formula & space group & functional & result \\
\hline
BaCu$_6$As$_4$ & No. 139 & r2SCAN meta-GGA & bare Drude plasma energy 4.38 eV; lowest principal unscreened plasma frequency 2.68 eV; energy of the lowest-lying plasmon 2.18 eV; transparency bandwidth above the plasmon resonance 0.00 eV; plasmonic FOM (−Re ε/Im ε) at 633 nm 1.9; solar absorptance at zero transmittance 41 % \\
PdAg$_5$Au$_6$ & No. 12 & r2SCAN meta-GGA & bare Drude plasma energy 7.54 eV; lowest principal unscreened plasma frequency 6.92 eV; plasmonic FOM (−Re ε/Im ε) at 633 nm 1.8; solar absorptance at zero transmittance 22 %; daylight transmission at 10 nm thickness 49 %; width of the energy range where the principal components of Re ε differ in sign 0.00 eV \\
PdTeSe & No. 31 & r2SCAN meta-GGA & bare Drude plasma energy 3.66 eV; lowest principal unscreened plasma frequency 2.82 eV; energy of the lowest-lying plasmon 17.90 eV; plasmonic FOM (−Re ε/Im ε) at 633 nm 0.38; solar absorptance at zero transmittance 42 %; daylight transmission at 10 nm thickness 40 % \\
Ta$_2$Nb$_2$Pd & No. 69 & r2SCAN meta-GGA & bare Drude plasma energy 5.57 eV; lowest principal unscreened plasma frequency 4.41 eV; energy of the lowest-lying plasmon 14.06 eV; plasmonic FOM (−Re ε/Im ε) at 633 nm 0.35; solar absorptance at zero transmittance 33 %; daylight transmission at 10 nm thickness 22 % \\
Pd4Au3Al2 & C2/m & r2SCAN meta-GGA & bare Drude plasma energy 5.98 eV; lowest principal unscreened plasma frequency 4.58 eV; plasmonic FOM (−Re ε/Im ε) at 633 nm 0.59; solar absorptance at zero transmittance 33 %; daylight transmission at 10 nm thickness 33 %; width of the energy range where the principal components of Re ε differ in sign 0.00 eV \\
Bi$_2$Pd$_3$RhO$_8$ & No. 2 & r2SCAN meta-GGA & bare Drude plasma energy 2.15 eV; lowest principal unscreened plasma frequency 0.73 eV; solar absorptance at zero transmittance 69 %; daylight transmission at 10 nm thickness 56 %; width of the energy range where the principal components of Re ε differ in sign 0.78 eV; average interband contribution to Im(ε) in the 800–2500 nm range 2.7 \\
YMoGe$_3$ & No. 194 & r2SCAN meta-GGA & bare Drude plasma energy 2.94 eV; lowest principal unscreened plasma frequency 2.28 eV; energy of the lowest-lying plasmon 17.59 eV; solar absorptance at zero transmittance 48 %; daylight transmission at 10 nm thickness 20 %; width of the energy range where the principal components of Re ε differ in sign 0.00 eV \\
Mg2PdZn5 & I4/mmm & r2SCAN meta-GGA & bare Drude plasma energy 7.88 eV; lowest principal unscreened plasma frequency 7.45 eV; energy of the lowest-lying plasmon 12.27 eV; plasmonic FOM (−Re ε/Im ε) at 633 nm 1.4; solar absorptance at zero transmittance 18 %; daylight transmission at 10 nm thickness 20 % \\
TaRhP & P-62m & r2SCAN meta-GGA & bare Drude plasma energy 2.26 eV; lowest principal unscreened plasma frequency 2.03 eV; energy of the lowest-lying plasmon 22.63 eV; solar absorptance at zero transmittance 46 %; daylight transmission at 10 nm thickness 21 %; width of the energy range where the principal components of Re ε differ in sign 0.00 eV \\
Yb$_3$Rh$_3$Ga$_8$ & No. 71 & r2SCAN meta-GGA & bare Drude plasma energy 2.99 eV; lowest principal unscreened plasma frequency 2.37 eV; energy of the lowest-lying plasmon 14.49 eV; plasmonic FOM (−Re ε/Im ε) at 633 nm 0.10; solar absorptance at zero transmittance 40 %; daylight transmission at 10 nm thickness 28 % \\
Sr$_8$Pd$_3$Pt$_2$ & No. 65 & r2SCAN meta-GGA & bare Drude plasma energy 1.65 eV; lowest principal unscreened plasma frequency 1.58 eV; energy of the lowest-lying plasmon 9.71 eV; plasmonic FOM (−Re ε/Im ε) at 633 nm 0.59; solar absorptance at zero transmittance 44 %; daylight transmission at 10 nm thickness 42 % \\
Y$_3$Os$_8$B$_6$ & No. 69 & r2SCAN meta-GGA & bare Drude plasma energy 3.05 eV; lowest principal unscreened plasma frequency 2.76 eV; energy of the lowest-lying plasmon 22.32 eV; plasmonic FOM (−Re ε/Im ε) at 633 nm 0.30; solar absorptance at zero transmittance 41 %; daylight transmission at 10 nm thickness 30 % \\